Calculated properties

When CdHgSe2 [R3m, no. 160] is calculated with Stillinger-Weber (force field), the volume of the unit cell (hexagonal axes) is 335.0 Å³ and the number of atoms in the cell is 12.
We ran PBE0-1/3 on PtSO4 [Cmcm] and found that its volume of the unit cell is 271.1 Å³, its number of formula units Z is 4 and its volume per atom is 11.29 Å³.
When TaTiSi2 [R-3m] is calculated with PET-OMat-S (machine-learned potential), the volume of the unit cell (hexagonal axes, 12 atoms) is 201.2 Å³.
We ran r²SCAN on HfU3N4 [Pm-3m, no. 221] (remark: doubtful) and found that its volume of the unit cell (Z = 1) is 109.7 Å³.
When MnZn3Te2Se2 [Cmm2, no. 35] is calculated with GGA-PBEsol (remark: not the ground state), the volume of the unit cell (16 atoms) is 396.4 Å³.
We ran r²SCAN on PdPb2 [I4/mcm, no. 140] and found that its volume of the unit cell (12 atoms) is 284.4 Å³.
We ran r²SCAN on FeSc17Ir6O36 [P1] and found that its volume of the unit cell (60 atoms) is 699.6 Å³.
We ran r²SCAN on Cs7Pd12S16 [Pmm2] and found that its volume of the unit cell is 968.8 Å³ and its number of atoms in the cell is 35.
When HgAl2Te4 [P2_1/m, no. 11] is calculated with r²SCAN+rVV10, the volume of the unit cell is 451.6 Å³, the number of formula units Z is 2 and the volume per atom is 32.26 Å³.
When (ICl3O)(Cl2) [Cm] is calculated with r²SCAN+D4, the volume of the unit cell is 405.7 Å³, the number of atoms in the cell is 14 and the volume per atom is 28.98 Å³.
We ran r²SCAN+D3(BJ) on BiSb3Se4Cl4 [Cm, no. 8] and found that its volume of the unit cell (Z = 2) is 703.8 Å³.
We ran PET-OMAD-S (machine-learned potential) on NbPdSi [Pnma, no. 62] and found that its volume of the unit cell is 177.4 Å³, its number of atoms in the cell is 12 and its volume per atom is 14.79 Å³.
When RbIn4I5 [I4/m, no. 87] is calculated with r²SCAN, the volume of the unit cell is 883.0 Å³ and the number of formula units Z is 2.
We ran LDA on Al5InN6 [P-3m1, no. 164] and found that its volume of the unit cell is 105.4 Å³ and its number of formula units Z is 1.
When Ni2ZnSn3Pb [Cm] is calculated with HSE, the volume of the unit cell is 562.2 Å³ and the number of atoms in the cell is 28.
We ran rev-vdW-DF2 on Ca2Ge2Te3Se [Pm] and found that its volume of the unit cell (8 atoms) is 232.9 Å³ and its volume per atom is 29.12 Å³.